HBO2 (P2_12_12_1, No. 19)
functional: r2SCAN+rVV10
volume of the unit cell: 110.2 Å³
number of atoms in the cell: 16

La3CeNd2N6 (C2/m, No. 12)
functional: DFT (r2SCAN)
unit cell volume (Z = 2): 421.2 Å³

BSeCl (Amm2, No. 38)
functional: DFT (LDA)
volume of the unit cell: 136.3 Å³
number of atoms in the cell: 6

NbRh6Ga (P4/mmm)
functional: DFT (r2SCAN)
cell volume: 113.3 Å³
number of formula units Z: 1

CaPAs (P2_1/m, No. 11)
functional: MACE-MPA-0 (machine-learned potential)
unit-cell volume: 132.1 Å³
number of formula units Z: 2

ZrNb3Zn8 (P3m1, No. 156)
functional: DFT (r2SCAN)
unit cell volume: 182.4 Å³
number of atoms in the cell: 12

AlTiPt6 (P4/mmm, No. 123)
functional: DFT-PBEsol
unit cell volume: 117.6 Å³
number of atoms in the cell: 8

ZrPtGa2 (Cmcm, No. 63)
functional: hybrid DFT (HSE06)
unit cell volume: 268.6 Å³
number of atoms in the cell: 16

NbV2Au3 (P4/mmm)
functional: SCAN
volume of the conventional unit cell: 93.17 Å³
number of formula units Z: 1
volume per atom: 15.53 Å³

V5S4 (I4/m, No. 87)
functional: PET-OMat-S (machine-learned potential)
unit cell volume: 254.9 Å³
number of formula units Z: 2
volume per atom: 14.16 Å³

Ba2PtAuN (P4/mmm)
functional: r2SCAN+rVV10
conventional cell volume (Z = 1): 124.7 Å³

CoRuAl2 (P4/mmm, No. 123)
functional: DFT (r2SCAN)
unit cell volume (Z = 1): 49.68 Å³
volume per atom: 12.42 Å³